Sc₂SrS₄ (space group Pnma), substitutional lithium on the strontium site / HSE06 (remark: further charges may be stable) / transition level above valence band (+1/-1): 0.06 eV / transition level below conduction band (+1/-1): 2.27 eV
FeCu₂K₃Cl₉ (space group C2/m) / r2SCAN+U / magnetic moment: 0.0 μB per atom
TaP(001) on Ti₃InN(100) / r2SCAN+rVV10 / shortest distance across: 2.21 Å
Rh(110) on Ca₂Ge(011) / r2SCAN+rVV10 (remark: this method failed a lab check: work of separation) / work of separation: 2.83 J/m²
Sc₂NS (space group Fd3̄m) / a learned potential, on a structure that the potential relaxed and DFT didn't / volume by a learned potential, on a structure that it relaxed and DFT didn't: 14.12 Å³ per atom / formation energy by a learned potential, on a structure that it relaxed and DFT didn't: -2.054 eV per atom / energy above rivals by a learned potential, on a structure that it relaxed and DFT didn't: 53 meV per atom
Mg3HgSe4 (space group Pmn21) / r2SCAN+rVV10 and r2SCAN / electron Frohlich coupling: 0.881 / electron polaron binding: 23 meV / electron polaron mass: 0.24 m_e / hole Frohlich coupling: 2.11 / hole polaron binding: 57 meV / hole polaron mass: 2.0 m_e
GaAl₃Ag₄Te₈ (space group P1) / r2SCAN / formation energy: -0.4 eV per atom
Fd-3m Lu2Ti2O7(110) on Fm-3m HfO2(110) / r2SCAN+rVV10 / work of separation: 2.12 J/m² / shortest distance across: 1.88 Å / interface dipole: -0.25 eV
Hf₂As₃ (space group P4/nmm) / r2SCAN+rVV10 / plasma frequency along a: 5.93 eV / plasma frequency along b: 5.93 eV / plasma frequency along c: 0.86 eV / highest plasma frequency of any direction: 5.93 eV
HgKSb (space group P6₃/mmc) / HSE06 + SOC / undoped Seebeck coefficient (a, 300 K): -264 μV/K / undoped Seebeck coefficient (a, 600 K): -160 μV/K / undoped Seebeck coefficient (a, 900 K): -129 μV/K
AlGa₂La₃ (space group P4/mmm) / r2SCAN / resistivity times mean free path along worst axis: 35.7 ×10⁻¹⁶ Ω m²
AlGaRu₂ (space group P4/mmm) / r2SCAN / formation energy: -0.5 eV per atom
gillespite-type CrCaSi₄O₁₀, 300 K / r2SCAN+U / lattice thermal conductivity within one 100 nm grain (c): 0.98 W/(m K)
film of Cd on 3C-SiC(001) / r2SCAN with HSE06 band edges (remark: this method failed its lab check) / electron barrier: 0.43 eV / hole barrier: 1.79 eV
SnRhNiTi (space group I4̄m2) / r2SCAN / reflectance (450 nm): 51 % / reflectance (550 nm): 50 % / reflectance (633 nm): 50 % / reflectance (650 nm): 50 %
SnPbSSe (space group Pmm2) / LDA / lowest optical phonon at the zone centre (negative if imaginary): 35.36 cm⁻¹
FeSr₃LiO₆ (space group R3̄c) / r2SCAN+U / electron mass (in the ab plane): 5.8 m_e / electron mass (along c): 6.1 m_e
AlBeLa₃S₇ (space group P6₃), lanthanum-on-aluminum antisite defect, in the growth regime where the defect forms most readily / r2SCAN with HSE06 band edges / formation energy with Fermi level at valence band top (charge 0): 1.72 eV / formation energy with Fermi level at valence band top (charge -1): 4.52 eV / formation energy with Fermi level at valence band top (charge -2): 7.03 eV / formation energy with Fermi level at valence band top (charge -3): 10.27 eV / formation energy with Fermi level at valence band top (charge -4): 13.69 eV
beta-Si₃N₄ (space group P6₃/m), magnesium–titanium complex (Mg_Si–Ti_Si) / r2SCAN (remark: some electrons of Mg_Si–Ti_Si(-3) may be the host's own) / transition level above valence band (-2/-3): 4.50 eV
Ga₂O₅P (space group P1̄) / r2SCAN / formation energy: -2.1 eV per atom
Au₂Na₄Se (space group I4/mmm) / r2SCAN+rVV10 / density: 5.89 g/cm³ / energy above competing phases: 82 meV/atom / cohesive energy: 2.75 eV/atom / states at Fermi level: 0.05 per eV per atom
BaCO₃ (space group R3m), 300 K / r2SCAN / frequency below which heat is carried in 100 nm grains (50%): 61 cm-1 / frequency below which heat is carried in 100 nm grains (90%): 110 cm-1
FeN (space group P4₂/mmc), double counting: following, kelvin: 600 / r2SCAN+DMFT at 600 K, paramagnetic / paramagnet's gap by DMFT: 0.0 eV
Al₃GaBAs₅ (space group R3m), biaxial ε_∥ = +1.5%, (0001) plane / GFN1-xTB (tight binding) (remark: without LO-TO splitting) / highest zone-center phonon: 598 cm⁻¹
Al₂ZnAgY (space group I4mm) / r2SCAN / volume: 19 Å³ per atom
β-Ga₂O₃ (space group C2/m), chlorine–sulfur complex (Cl_O–S_O) / HSE06 (remark: Cl_O–S_O(+5) may not be converged; shallow levels aren't counted) / highest stable charge: 5 e
Al₄CaO₇ (space group Pmn2₁) / r2SCAN / mean Bader basin volume (Ca): 16.0 Å³ / mean Bader basin volume (Al): 3.5 Å³ / mean Bader basin volume (O): 18.4 Å³
Na2Pd3O4 (space group Immm), Ga substituting for Pd (site 2 of 2), 1 in 12 / PBEsol / calculated gap between filled and empty levels: 0.000 eV
Au₂Sr₅O₈ (space group I4/mmm), 600 K / r2SCAN / lattice thermal conductivity within one 100 nm grain (a): 2.0 W/(m K) / lattice thermal conductivity within one 100 nm grain (b): 2.0 W/(m K) / lattice thermal conductivity within one 100 nm grain (c): 2.2 W/(m K)
Cu₃SrAs₂ (space group C2/m) / r2SCAN / interband ε2 (0.5 eV): 26 / interband ε2 (0.75 eV): 18 / interband ε2 (1 eV): 12 / interband ε2 (1.25 eV): 11 / interband ε2 (1.5 eV): 8.9 / interband ε2 (2 eV): 11
Bi₂PrO₄Cl (space group P4/mmm), holes / HSE06 / Seebeck coefficient at 900 K (doping 1e+18 per cm³): 740 μV/K / Seebeck coefficient at 900 K (doping 1e+19 per cm³): 542 μV/K / Seebeck coefficient at 900 K (doping 1e+20 per cm³): 346 μV/K / Seebeck coefficient at 900 K (doping 1e+21 per cm³): 169 μV/K
IrCoMnW (space group Pmmm) / r2SCAN / states at Fermi level with spin-orbit coupling: 0.47 per eV per atom / cohesive energy with spin-orbit coupling: 5.56 eV/atom